r²SCAN predicts that InBF4 (Pmn21) has an energy above hull of 16 meV/atom, a cohesive energy of 4.73 eV/atom and a density of 3.30 g/cm³.
r2SCAN+rVV10 gives CsLi2HoI6 (R-3) (remark: 4f levels left out) an energy above hull of 29 meV/atom, a density of 4.08 g/cm³ and a formation energy with spin-orbit coupling of -1.517 eV/atom.
r2SCAN+rVV10 gives Cs2Zr7CBr18 (R-3) an energy above hull of 0.0 meV/atom, a cohesive energy of 4.48 eV/atom and a density of 4.94 g/cm³.
r2SCAN+rVV10 predicts that Na2AuSbCl6 (P1) has an energy above hull of 68 meV/atom, a cohesive energy of 2.98 eV/atom, a density of 3.66 g/cm³ and a formation energy with spin-orbit coupling of -1.290 eV/atom.
r²SCAN predicts that BiCu2O4 (I41/a) has an energy above hull of 0.0 meV/atom, a cohesive energy of 4.00 eV/atom, a density of 8.19 g/cm³ and a formation energy with spin-orbit coupling of -0.864 eV/atom.
r2SCAN+rVV10 predicts that C20H26FNO2 (P1) has an energy above hull of 165 meV/atom, a cohesive energy of 4.72 eV/atom and a density of 1.28 g/cm³.
r2SCAN+rVV10 predicts that Li3Tl2Br5 (C2/m) has an energy above hull of 18 meV/atom, a cohesive energy of 3.10 eV/atom, a density of 5.12 g/cm³ and a formation energy with spin-orbit coupling of -1.368 eV/atom.
r²SCAN gives Ba2CuTeO6 (I4/mmm) an energy above hull of 7 meV/atom, a cohesive energy of 4.73 eV/atom, a density of 6.85 g/cm³ and a formation energy with spin-orbit coupling of -1.991 eV/atom.
r2SCAN+rVV10 predicts that SrSnSe2 (P21/c) has an energy above hull of 9 meV/atom, a cohesive energy of 4.13 eV/atom, a density of 5.16 g/cm³ and a formation energy with spin-orbit coupling of -1.418 eV/atom.
r2SCAN+rVV10 predicts that AuS3Br (P1) has an energy above hull of 86 meV/atom, a cohesive energy of 2.90 eV/atom, a density of 4.80 g/cm³ and a formation energy with spin-orbit coupling of 0.018 eV/atom.
r2SCAN+rVV10 gives YPSe3S (P-1) an energy above hull of 11 meV/atom, a cohesive energy of 4.22 eV/atom and a density of 4.13 g/cm³.
r²SCAN gives Li6H4O (Cmcm) an energy above hull of 55 meV/atom, a cohesive energy of 2.79 eV/atom and a density of 1.13 g/cm³.
r2SCAN+U predicts that Ce5Ta2O12 (C2/m) has an energy above hull of 44 meV/atom and a density of 7.20 g/cm³.
r²SCAN gives GdCrS3 (Pnma) an energy above hull of 11 meV/atom, a cohesive energy of 4.97 eV/atom and a density of 5.50 g/cm³. Experiment gives GdCrS3 (monoclinic, P21/c) a density of 5.29 g/cm³ (X-ray density).
r²SCAN predicts that CsSe2IO8 (C2/m) has an energy above hull of 23 meV/atom, a cohesive energy of 3.25 eV/atom, a density of 4.15 g/cm³ and a formation energy with spin-orbit coupling of -0.774 eV/atom.
r2SCAN+rVV10 gives BaAu2GeSe4 (I222) an energy above hull of 12 meV/atom, a cohesive energy of 3.86 eV/atom, a density of 6.94 g/cm³ and a formation energy with spin-orbit coupling of -0.761 eV/atom.
r2SCAN+rVV10 gives C18H14O4S3 (P21) an energy above hull of 277 meV/atom, a cohesive energy of 5.03 eV/atom and a density of 1.61 g/cm³.
r2SCAN+rVV10 gives Pb5PoS4 (Immm) an energy above hull of 53 meV/atom, a cohesive energy of 3.58 eV/atom, a density of 8.07 g/cm³ and a formation energy with spin-orbit coupling of -0.437 eV/atom.
r2SCAN+rVV10 gives CsLi2(NH2)3 (Cmcm) an energy above hull of 0.0 meV/atom, a cohesive energy of 3.26 eV/atom and a density of 2.55 g/cm³.
r2SCAN+rVV10 gives Fr4CmO4 (C2/m) an energy above hull of 0.0 meV/atom, a density of 8.60 g/cm³, a net moment of 0.00 μB per formula unit and a formation energy with spin-orbit coupling of -1.877 eV/atom.
r2SCAN+rVV10 predicts that Li6VAt8 (Fm-3m) has an energy above hull of 5 meV/atom, a density of 6.41 g/cm³ and a formation energy with spin-orbit coupling of -0.906 eV/atom.
r2SCAN+U+rVV10 predicts that KTlMoCl6 (P-31c) has an energy above hull of 87 meV/atom, a density of 3.34 g/cm³ and a formation energy with spin-orbit coupling of -1.327 eV/atom.
r²SCAN predicts that RbLi7Ge8 (P63mc) has an energy above hull of 34 meV/atom, a cohesive energy of 2.95 eV/atom and a density of 3.54 g/cm³.
r2SCAN+rVV10 gives K2LaBiS4 (P2/m) an energy above hull of 0.0 meV/atom, a cohesive energy of 4.19 eV/atom, a density of 4.15 g/cm³ and a formation energy with spin-orbit coupling of -1.534 eV/atom.
r²SCAN predicts that Sr3Hf2O7 (Ccce) has an energy above hull of 11 meV/atom, a cohesive energy of 6.69 eV/atom, a density of 6.96 g/cm³ and a formation energy with spin-orbit coupling of -3.526 eV/atom.
r²SCAN gives Na2PdF5 (C2/m) an energy above hull of 10 meV/atom, a cohesive energy of 3.61 eV/atom and a density of 3.48 g/cm³.
r2SCAN+rVV10 gives C14H28MnN6O4S2 (P-1) an energy above hull of 161 meV/atom, a cohesive energy of 4.35 eV/atom and a density of 1.49 g/cm³.
r2SCAN+U gives Cu5Mn2O2(PO4)4 (C2) an energy above hull of 0.0 meV/atom and a density of 4.27 g/cm³.
r²SCAN gives Cu3B2P2O9(HPO4)(OH)2 (Cc) an energy above hull of 10 meV/atom, a cohesive energy of 5.06 eV/atom and a density of 3.64 g/cm³.
r2SCAN+rVV10 predicts that K2CaMgP2 (Ibam) has an energy above hull of 14 meV/atom, a cohesive energy of 3.04 eV/atom and a density of 2.05 g/cm³.
r2SCAN+rVV10 gives SrIn2P2 (P63/mmc) an energy above hull of 0.0 meV/atom, a cohesive energy of 3.65 eV/atom and a density of 4.83 g/cm³.
r²SCAN gives phe-BeP2N4 an energy above hull of 0.0 meV/atom, a cohesive energy of 5.10 eV/atom and a density of 3.25 g/cm³.